Simulation summary

compound; space group; theory; result
Mn₄Co₁₁Ge₅; R3̄m; DFT (r2SCAN); "electrons per atom (filled shells, Mn 3d) 5.8; band centre from the Fermi level (filled shells, Mn 3d) -2.49 eV; electrons per atom (filled shells, Co 3d) 7.9; band centre from the Fermi level (filled shells, Co 3d) -2.29 eV; electrons per atom (filled shells, Ge 4s) 1.4; band centre from the Fermi level (filled shells, Ge 4s) -10.18 eV"
ζ-Fe2N-type W₂C(101)/rhombohedral Y₂C(0001) interface; -; r2SCAN+rVV10; "work of separation 3.33 J/m²; shortest distance across 2.23 Å; contact potential 0.25 eV"
MgPd₆Cu₂; P4₂/mnm; DFT (r2SCAN); "field gradient Vzz (Mg) -0.48 ×10²¹ V/m²; field gradient's asymmetry (Mg) 0.34; quadrupole coupling size (Mg) 2.29 MHz; highest NQR line (Mg) 0.673 MHz; field gradient Vzz (Cu) -0.76 ×10²¹ V/m²; field gradient's asymmetry (Cu) 0.17"
BaMgMnTe₃; Cmcm; r2SCAN+rVV10; "quadrupole coupling size (Mg) 0.735 MHz; highest NQR line (Mg) 0.220 MHz; field gradient Vzz (Mn) -1.46 ×10²¹ V/m²; field gradient's asymmetry (Mn) 0.93; quadrupole coupling size (Mn) 11.6 MHz; highest NQR line (Mn) 3.12 MHz"